Simulation summary

At the r²SCAN level, AlFe2 (C2/m, monoclinic) shows a magnetisation of 1.56 T and a spin polarisation at Fermi level of -35 %.

At the GGA-PBEsol level, AgNi2Sn (Ama2, orthorhombic) (at 4 GPa) shows a volume of 13.9 Å³/atom.

According to r²SCAN+rVV10 shifted to the HSE06 gap, Cl8PbRb6 (R-3, rhombohedral) has a refractive index at long wavelengths of 1.66, an electronic permittivity of 2.77, a refractive index at 589 nm of 1.69, a birefringence at long wavelengths of 0.002, a birefringence at 589 nm of 0.002 and a Abbe number of 33.

At the r²SCAN level, GdFeO3-type BiO3Rh shows a shear modulus of 67.7 GPa, a Young's modulus of 182 GPa, a Poisson ratio of 0.34, a density of 9.82 g/cm³, a hydrostatic bulk modulus of 192 GPa and a universal anisotropy index of 0.53.

According to r²SCAN with spin–orbit coupling, trigonal bismuth fluoride has a valence spin splitting of 0.00 meV, a valence spin splitting coefficient α of 0.00 eV Å, a conduction spin splitting of 0.00 meV and a conduction spin splitting coefficient α of 0.00 eV Å.

According to r²SCAN and HSE06, CuGd3S7Si (P6_3, hexagonal) (remark: signs depend on the cell's orientation) has a piezoelectric strain coefficient (d14) of -1.9 pC/N, a piezoelectric strain coefficient (d15) of -6.5 pC/N, a piezoelectric strain coefficient (d31) of -9.1 pC/N and a piezoelectric strain coefficient (d33) of 21.5 pC/N.

According to r²SCAN+rVV10, Rb2NaAlAs2 (Ibam) has a mean phonon frequency (Rb) of 73 cm-1, a mean phonon frequency (Na) of 177 cm-1, a mean phonon frequency (Al) of 268 cm-1 and a mean phonon frequency (As) of 135 cm-1.

At the GGA-PBEsol level, Co4GeMn2Si (P4/mmm, tetragonal) shows an elastic constant C13 of 190.7 GPa, an elastic constant C33 of 323.7 GPa, an elastic constant C44 of 152.4 GPa, a largest spin moment on one atom of 3.036 μB, a Poisson's ratio (Hill average) of 0.298 and a longitudinal speed of sound in a polycrystal of 6.741 km/s.